Compound & Symmetry & System & Method & Hole mass by G0W0, in the lightest direction [mₑ] & Hole mass by G0W0, in the heaviest direction [mₑ] & Assured density-of-states mass of the holes by G0W0 [mₑ] & Complexity factor of the holes by G0W0 & Assured complexity factor of the holes by G0W0 \\
\hline
CaBi2Ta2O9 & I4/mmm & start: r²SCAN, carriers: holes & G0W0 from r2SCAN & 2.23 & 15.88 & 4.46 & 5.2 & 1.3 \\
ordered IrSb2.25As0.75 & R3 & start: r²SCAN, carriers: holes & G0W0 from r2SCAN & 0.11 & 0.11 & 0.10 & 0.9 & 0.9 \\